Task: estimate the DFT (r2SCAN) result for AlCrV [I4mm].
Answer: cell volume (Z = 2) 84.00 Å³

Q: What does DFT (r2SCAN) give for BiRbSe2 [R-3m]?
A: The cell volume (hexagonal axes) is 387.9 Å³, the number of atoms in the cell is 12 and the volume per atom is 32.32 Å³.

Q: What does DFT (r2SCAN) give for Ni2PdSc5 [I4/mcm]?
A: The cell volume (Z = 4) is 599.4 Å³.

Task: estimate the DFT-PBE result for Se2Te3Zn5 [Cm].
Answer: cell volume 540.8 Å³, number of formula units Z 2 and volume per atom 27.04 Å³

Task: estimate the DFT (r2SCAN) result for MgMoO4 [F-43m].
Answer: cell volume (24 atoms) 622.6 Å³

Q: What does DFT (r2SCAN) give for CdCu2Ti6 [Fmmm]?
A: The cell volume is 583.5 Å³ and the number of formula units Z is 4.

Q: What does DFT-PBEsol give for C4Hf3Nb [Pm-3m]?
A: The cell volume is 95.10 Å³, the number of atoms in the cell is 8 and the volume per atom is 11.89 Å³.

Task: estimate the PET-MAD-S 1.6 (machine-learned potential) result for Ag4As2Sr [R-3m].
Answer: cell volume (hexagonal axes) 443.2 Å³, number of atoms in the cell 21 and volume per atom 21.10 Å³

Q: What does DFT-PBEsol give for Co4Fe3Ni [P-6m2]?
A: The cell volume is 85.12 Å³ and the number of formula units Z is 1.

Task: estimate the PET-MAD-S 1.6 (machine-learned potential) result for ZrTiTe3 [P21/m].
Answer: cell volume 272.3 Å³ and number of atoms in the cell 10

Task: estimate the HISS result for CrF6Zn [R-3].
Answer: cell volume (hexagonal axes) 307.4 Å³ and number of formula units Z 3

Task: estimate the DFT (r2SCAN) result for SbRh3 [Pm-3m].
Answer: cell volume (Z = 1) 60.51 Å³

Q: What does DFT-PBEsol give for BFe2In2La [P4/mmm]?
A: The cell volume (Z = 1) is 100.2 Å³ and the volume per atom is 16.71 Å³.

Q: What does hybrid DFT (HSE06) give for La3Mg4Lu [P4/mmm]?
A: The cell volume (Z = 1) is 241.9 Å³.

Task: estimate the DFT (r2SCAN) result for As3PrZn3 [P6_3/mmc].
Answer: cell volume 310.7 Å³, number of atoms in the cell 14 and volume per atom 22.19 Å³

Task: estimate the DFT (r2SCAN) result for Ba6PtSr [C2/m].
Answer: cell volume 951.0 Å³, number of atoms in the cell 16 and volume per atom 59.44 Å³